Calculated properties

crystal  symmetry  theory  result
Li2ZnSi  F-43m  DFT-LDA  unit cell volume (Z = 4) 203.5 Å³; volume per atom 12.72 Å³
Zn2TeO5  C2/c  r2SCAN meta-GGA  unit cell volume 357.4 Å³; number of atoms in the cell 32; volume per atom 11.17 Å³
β-LiPb  Pm-3m  GGA-PBE  unit cell volume 45.29 Å³; number of atoms in the cell 2
Sc4Ir3Cd2  I4/mmm  r2SCAN meta-GGA  unit cell volume 328.9 Å³; number of atoms in the cell 18; volume per atom 18.27 Å³
KBa3NpS6  R-3c  r2SCAN+rVV10  unit cell volume (hexagonal axes, 66 atoms) 1902 Å³
TiMo2GaC2  P63/mmc  r2SCAN meta-GGA  unit cell volume (Z = 2) 144.4 Å³
LaPb2  P6/mmm  r2SCAN meta-GGA  unit cell volume 95.38 Å³; number of atoms in the cell 3
Ca5MgTe5S  Cm  PET-MAD-S 1.6+D3(BJ) (machine-learned potential)  unit cell volume (24 atoms) 702.3 Å³